cadmium palladium oxide (Cd2Pd3O8) in R-3m by HSE -> calculated energy gap 2.57 eV
BaRuN in P42/mmc by PBEsol+DMFT -> calculated energy gap 0.00 eV
MoTi2Se3Te3 in P3m1 by vdW-DF-cx -> calculated energy gap 0.00 eV
mercury cadmium sulfide (HgCdS2) in P-4m2 by HSE -> calculated energy gap 1.23 eV
HgGeS in P3m1, under biaxial strain of -2.4% in the (0001) plane by rVV10 -> calculated energy gap 0.67 eV
gold(III) chloride in P2_1/c by HSEsol -> calculated energy gap 2.64 eV
intermetallic Hf2Sn in Pnma by r²SCAN -> calculated energy gap 0.00 eV
Y2Si4CN6 in P2_1/c by HSE -> calculated energy gap 4.35 eV
strontium ytterbium sulfide (Sr2YbS3) in P-3m1 by HSE -> calculated energy gap 1.21 eV
corundum (aluminum oxide) by HSE -> calculated energy gap 8.16 eV [experimental value: band gap 8.8 eV (α, direct)]
rubidium lithium manganese chloride (Rb3LiMn2Cl9) in P-3m1 by HSE -> calculated energy gap 0.00 eV
lithium strontium protactinium selenide (LiSrPaSe4) in Imma by r2SCAN+rVV10 -> calculated energy gap 1.56 eV